First-principles data

Task: estimate the r²SCAN result for AgGa₄Ni₅ (No. 123).
Answer: nearest-neighbour bond length d(Ni–Ga) 2.42 Å and nearest-neighbour bond length d(Ni–Ag) 2.71 Å

Q: What does r²SCAN+rVV10 give for IOU (No. 12)?
A: The nearest-neighbour bond length d(U–O) is 2.33 Å and the nearest-neighbour bond length d(U–I) is 3.15 Å.

Task: estimate the r²SCAN result for MgPtSi₂ (No. 11).
Answer: shortest Si–Si distance 2.33 Å, nearest-neighbour bond length d(Pt–Si) 2.37 Å and nearest-neighbour bond length d(Mg–Si) 2.86 Å

Task: estimate the r²SCAN+rVV10 result for PbSe₃Tl₄ (No. 140).
Answer: nearest-neighbour bond length d(Tl–Se) 2.99 Å and nearest-neighbour bond length d(Pb–Se) 3.15 Å

Q: What does r²SCAN+rVV10 give for Bi₂CuS₄Tl (No. 63)?
A: The nearest-neighbour bond length d(Cu–S) is 2.30 Å, the nearest-neighbour bond length d(Bi–S) is 2.79 Å and the nearest-neighbour bond length d(Tl–S) is 3.15 Å.

Task: estimate the r²SCAN result for Ag₄AlSn (No. 123).
Answer: nearest-neighbour bond length d(Ag–Al) 2.71 Å, shortest Ag–Ag distance 2.89 Å and nearest-neighbour bond length d(Ag–Sn) 3.07 Å

Q: What does r²SCAN give for LuO₆Ra₂Ta (No. 225)?
A: The nearest-neighbour bond length d(Ta–O) is 2.01 Å, the nearest-neighbour bond length d(Lu–O) is 2.23 Å and the nearest-neighbour bond length d(Ra–O) is 3.00 Å.

Task: estimate the r²SCAN result for O₂SrZn (No. 33).
Answer: nearest-neighbour bond length d(Zn–O) 1.95 Å and nearest-neighbour bond length d(Sr–O) 2.36 Å

Task: estimate the r²SCAN+rVV10 result for Cs₂LiCmAt₆ (No. 225).
Answer: nearest-neighbour bond length d(Li–At) 3.00 Å, nearest-neighbour distance d(Cm–At) 3.13 Å and nearest-neighbour bond length d(Cs–At) 4.34 Å

Task: estimate the r²SCAN+rVV10 result for AuCu₂F₈ (No. 12).
Answer: nearest-neighbour bond length d(Cu–F) 1.77 Å and nearest-neighbour bond length d(Au–F) 1.92 Å

Q: What does r²SCAN give for F₅O₂Pb₂V (No. 2)?
A: The nearest-neighbour bond length d(V–O) is 1.64 Å, the nearest-neighbour bond length d(V–F) is 1.87 Å and the nearest-neighbour bond length d(Pb–F) is 2.34 Å.

Q: What does r²SCAN give for schafarzikite-type O₄Sb₂Zn?
A: The nearest-neighbour bond length d(Sb–O) is 1.95 Å and the nearest-neighbour bond length d(Zn–O) is 2.07 Å.

Q: What does r²SCAN+rVV10 give for Sr3Mg2Bi4 (C2/m)?
A: The nearest-neighbour bond length d(Mg–Bi) is 2.93 Å and the nearest-neighbour bond length d(Sr–Bi) is 3.36 Å.

Q: What does r²SCAN give for MoPt12Al3 (P4/mmm)?
A: The nearest-neighbour bond length d(Pt–Al) is 2.68 Å, the nearest-neighbour bond length d(Mo–Pt) is 2.75 Å and the shortest Pt–Pt distance is 2.75 Å.

Task: estimate the r²SCAN result for Zr2TiNb (Fm-3m).
Answer: nearest-neighbour bond length d(Zr–Nb) 3.00 Å and nearest-neighbour bond length d(Zr–Ti) 3.00 Å

Q: What does r²SCAN give for pyrochlore Y2Ti2O7 (Fd-3m)?
A: The nearest-neighbour bond length d(Ti–O) is 1.96 Å and the nearest-neighbour bond length d(Y–O) is 2.19 Å.

Q: What does r²SCAN give for Ni₂PdSc₂ (No. 127)?
A: The shortest Ni–Ni distance is 2.33 Å, the nearest-neighbour bond length d(Sc–Ni) is 2.55 Å and the nearest-neighbour bond length d(Ni–Pd) is 2.71 Å.

Task: estimate the r²SCAN result for HfNa₂S₄Sn (No. 10).
Answer: nearest-neighbour bond length d(Hf–S) 2.53 Å, nearest-neighbour bond length d(Na–S) 2.81 Å and nearest-neighbour bond length d(Sn–S) 2.81 Å

Task: estimate the r²SCAN+U+rVV10 result for Br₆CrIn₂Sn (No. 2).
Answer: nearest-neighbour bond length d(Cr–Br) 2.50 Å, nearest-neighbour bond length d(Sn–Br) 2.74 Å and nearest-neighbour bond length d(In–Br) 3.04 Å

Q: What does r²SCAN+rVV10 give for I₂PdS₆ (No. 2)?
A: The shortest S–S distance is 2.05 Å, the nearest-neighbour bond length d(Pd–S) is 2.30 Å and the nearest-neighbour bond length d(Pd–I) is 2.64 Å.

Q: What does r²SCAN give for AlGaMgS₄ (No. 82)?
A: The nearest-neighbour bond length d(Al–S) is 2.26 Å, the nearest-neighbour bond length d(Ga–S) is 2.29 Å and the nearest-neighbour bond length d(Mg–S) is 2.46 Å.

Task: estimate the r²SCAN+rVV10 result for CdHgO₈Re₂ (No. 12).
Answer: nearest-neighbour bond length d(Re–O) 1.70 Å, nearest-neighbour bond length d(Cd–O) 2.25 Å and nearest-neighbour bond length d(Hg–O) 3.44 Å

Q: What does r²SCAN give for Au₂Ta₃ (No. 139)?
A: The nearest-neighbour bond length d(Ta–Au) is 2.82 Å and the shortest Ta–Ta distance is 2.86 Å.

Q: What does r²SCAN give for K4NaZn3F12 (Im-3m)?
A: The nearest-neighbour bond length d(Zn–F) is 1.89 Å, the nearest-neighbour bond length d(Na–F) is 2.19 Å and the nearest-neighbour bond length d(K–F) is 2.89 Å.

Task: estimate the r²SCAN result for MnNb₆Ru (No. 139).
Answer: nearest-neighbour bond length d(Nb–Mn) 2.77 Å, nearest-neighbour bond length d(Nb–Ru) 2.77 Å and shortest Nb–Nb distance 2.79 Å

Task: estimate the r²SCAN+rVV10 result for BaI₈ThTl₂ (No. 10).
Answer: nearest-neighbour bond length d(Th–I) 3.03 Å, nearest-neighbour bond length d(Tl–I) 3.30 Å and nearest-neighbour bond length d(Ba–I) 3.35 Å

Q: What does r²SCAN give for Am₂ClO₂ (No. 164)?
A: The nearest-neighbour bond length d(Am–O) is 2.34 Å and the nearest-neighbour bond length d(Am–Cl) is 3.14 Å.

Q: What does r²SCAN give for SrRhGa3 (I4mm)?
A: The nearest-neighbour bond length d(Rh–Ga) is 2.46 Å and the nearest-neighbour bond length d(Sr–Ga) is 3.27 Å.

Task: estimate the r²SCAN+rVV10 result for AsIrLa₃ (No. 63).
Answer: nearest-neighbour bond length d(La–Ir) 2.82 Å and nearest-neighbour bond length d(La–As) 3.10 Å

Q: What does r²SCAN+rVV10 give for AmFr₄O₄ (No. 12)?
A: The nearest-neighbour bond length d(Am–O) is 2.15 Å and the nearest-neighbour bond length d(Fr–O) is 2.78 Å.

Q: What does r²SCAN give for P₅Sr (No. 62)?
A: The shortest P–P distance is 2.19 Å and the nearest-neighbour bond length d(Sr–P) is 3.13 Å.

Q: What does r²SCAN give for AgAlS₄Sn (No. 82)?
A: The nearest-neighbour bond length d(Al–S) is 2.26 Å, the nearest-neighbour bond length d(Sn–S) is 2.42 Å and the nearest-neighbour bond length d(Ag–S) is 2.56 Å.